First-principles data

| crystal | space group | system | method | remark | result |
|---|---|---|---|---|---|
| tetragonal ordered Ga0.75Al0.25P | I-42m | - | DFT-r2SCAN | signs depend on the cell's orientation | Pockels coefficient r63 1.28 pm/V; Pockels coefficient r41 1.26 pm/V |
| amorphous Ge21As20S59 | - | - | DFT-r2SCAN | a learned potential made the glass | total dielectric constant (electronic + ionic) 7.480 |
| Co(0001) on WO3(010) (monoclinic tungsten trioxide structure) | - | - | r2SCAN+rVV10 with HSE06 band edges | - | barrier height Φ_Bn -0.01 eV |
| cubic Li2MgGe | F-43m | - | DFT-r2SCAN | - | V/N 16.4 Å³ per atom |
| hexagonal Mg4RuPtSi2 | P-6m2 | - | DFT-r2SCAN | - | average QTAIM charge of Mg 1.54 e; average QTAIM charge of Ru -2.94 e; average QTAIM charge of Pt -3.05 e; average QTAIM charge of Si -0.09 e |
| Sc0.7Ti2.3InN | Pm-3m | random alloy | DFT-r2SCAN | - | V/N 15.4 Å³ per atom |
| tetragonal La2Pd5Cu2In | P4/mbm | - | DFT-r2SCAN | - | V/N 18.3 Å³ per atom |
| rhombohedral BaAl2O(BO3)2 | R32 | potassium at the barium position, under the most favorable growth conditions for the defect | r2SCAN with HSE06 band edges | further charges may be stable | formation energy with the Fermi level at midgap 0.06 eV |
| tetragonal Pd4S (001)/cubic Ta (100) interface | - | - | r2SCAN+rVV10 | - | work of separation 5.78 J/m^2; smallest cross-interface atomic separation 2.60 Å; Φ(Pd4S) − Φ(Ta) 0.87 eV |
| orthorhombic ordered PbGe0.75Sn0.25 | Cmm2 | - | AM05 | - | DOS within ~0.2 eV of E_F 0.250 states/eV per atom |
| rhombohedral BaBi2ZrO6 | R-3 | under 1.5 GPa pressure | DFT-PBEsol | - | lowest zone-center optical phonon frequency (negative if imaginary) 56.24 cm-1; average ε_∞ 5.257; isotropically averaged refractive index n(λ → ∞) 2.293; birefringence Δn (n_e − n_o) -0.057 |
| triclinic MgGaAlSeSTe2 | P1 | +1.5% biaxial strain parallel to (010), zero out-of-plane strain | DFT-r2SCAN | - | mean distance to the closest neighbouring atom 2.440 Å; first-shell Ga bond distance (max.) 2.629 Å |
| monoclinic C4H4MnN8O2 | P2_1/c | - | r2SCAN+rVV10 | - | second-order elastic constant C44 8.0 GPa; second-order elastic constant C55 7.9 GPa; second-order elastic constant C66 7.1 GPa; second-order elastic constant C15 5.4 GPa; second-order elastic constant C25 -6.2 GPa; second-order elastic constant C35 9.1 GPa |
| monoclinic C7H9N | C2/c | - | PBEsol+D3(BJ) | - | calculated minimum vertical band gap 3.840 eV |
| orthorhombic EuCuCmTe3 | Cmcm | - | r2SCAN+rVV10 | - | NN Cu–Te separation 2.63 Å; shortest Cm–Te bond length 3.08 Å; NN Eu–Te separation 3.28 Å |
| TiOs in contact with GaN (0001) | - | - | DFT-r2SCAN | - | energy per unit interface area 2.01 J/m^2 |
| monoclinic CdAl2Te2Se2 | C2 | - | DFT-PBEsol | - | electron band mass 0.19 m_0 |
| hexagonal SrNi4B | P6/mmm | - | DFT-r2SCAN | - | hyperbolic bandwidth 0.00 eV; mean imaginary part of the interband dielectric function from 800 to 2500 nm 38 |
| trigonal BaPtSbO6 | P312 | - | DFT-r2SCAN | without LO-TO splitting | highest optical phonon frequency at Γ 653 cm-1 |
| TaNbRhCu | Pmmm | - | DFT-r2SCAN | - | magnitude of the Cu quadrupole coupling constant 7.13 MHz; max. NQR freq. (Cu) 3.59 MHz |
| tetragonal ordered ZrAl0.5In0.5 | I4/mmm | - | DFT-PBEsol | - | E_f -0.41 eV atom⁻¹ |
| rhombohedral Tl3NbSe3S | R3m | - | DFT-HSE06 | - | calculated band gap E_g 2.50 eV |
| Tl2SnGeTe4 | I-42m | (100) surface | DFT-r2SCAN | - | surface energy per unit area 0.16 J/m^2 |
| tetragonal Cs3Pb2I7 | I4/mmm | - | r2SCAN+rVV10 | - | E_hull 49 meV atom⁻¹; E_coh 2.81 eV atom⁻¹; mass density 4.63 g/cm3; spin-orbit-corrected formation energy per atom -1.201 eV atom⁻¹ |